DFT results

Cs2NaAl3F12 (R-3m) was studied in DFT (r2SCAN), where its Cs-site Vzz equals -1.22 ×10²¹ V/m², its EFG asymmetry parameter η at the Cs site equals 0.00, its Cs quadrupolar coupling constant CQ (absolute value) equals 0.101 MHz, its highest Cs NQR frequency equals 0.022 MHz, its Na-site Vzz equals 0.087 ×10²¹ V/m² and its EFG asymmetry parameter η at the Na site equals 0.00.
CsKNa2I4 (P2/m) was studied in r2SCAN+rVV10, where its Cs-site Vzz equals -4.43 ×10²¹ V/m², its EFG asymmetry parameter η at the Cs site equals 0.58, its Cs quadrupolar coupling constant CQ (absolute value) equals 0.368 MHz, its highest Cs NQR frequency equals 0.076 MHz, its K-site Vzz equals -0.86 ×10²¹ V/m² and its EFG asymmetry parameter η at the K site equals 0.33.
Within r2SCAN+rVV10, Cd2IBr3 (C2/m) is found to have an I-site Vzz of 4.02 ×10²¹ V/m², an EFG asymmetry parameter η at the I site of 0.52, an I quadrupolar coupling constant CQ (absolute value) of 66.8 MHz and a highest I NQR frequency of 19.1 MHz.
Within DFT (r2SCAN), CsAlGeO4 (Imm2) is found to have an Al-site Vzz of -1.50 ×10²¹ V/m², an EFG asymmetry parameter η at the Al site of 0.02, an Al quadrupolar coupling constant CQ (absolute value) of 5.31 MHz, a highest Al NQR frequency of 1.59 MHz, a Ge-site Vzz of 5.38 ×10²¹ V/m² and an EFG asymmetry parameter η at the Ge site of 0.05.
Within DFT (r2SCAN), As2 Ca1 Ni2 Sc1 (P63/mmc, hexagonal) is found to have a Ca-site Vzz of -0.55 ×10²¹ V/m², an EFG asymmetry parameter η at the Ca site of 0.00, a Ca quadrupolar coupling constant CQ (absolute value) of 0.541 MHz, a highest Ca NQR frequency of 0.116 MHz, a Sc-site Vzz of 1.89 ×10²¹ V/m² and an EFG asymmetry parameter η at the Sc site of 0.00.
Within DFT (r2SCAN), Hg2W2O7 (P2/c) is found to have a W-site Vzz of 13.1 ×10²¹ V/m².
Within DFT (r2SCAN), Cu1 Ga8 Zn2 (C2/m, monoclinic) is found to have a Cu-site Vzz of -0.80 ×10²¹ V/m², an EFG asymmetry parameter η at the Cu site of 0.27, a Cu quadrupolar coupling constant CQ (absolute value) of 4.24 MHz, a highest Cu NQR frequency of 2.14 MHz, a Zn-site Vzz of 4.41 ×10²¹ V/m² and an EFG asymmetry parameter η at the Zn site of 0.39.
Cl6 Cs2 Na1 W1 (Fm-3m, cubic) was studied in r2SCAN+U+rVV10, where its Cs-site Vzz equals 0.005 ×10²¹ V/m², its EFG asymmetry parameter η at the Cs site equals 0.00, its Cs quadrupolar coupling constant CQ (absolute value) equals 0.0004 MHz, its highest Cs NQR frequency equals 0.0001 MHz, its Na-site Vzz equals 0.00 ×10²¹ V/m² and its W-site Vzz equals 0.01 ×10²¹ V/m².